Calculated properties

Sr4Zr3TiO12 (#2), V_Ti center by DFT-HSE06 → (0/4-) transition level above the valence band 1.66 eV, (0/4-) transition level below the conduction band 2.58 eV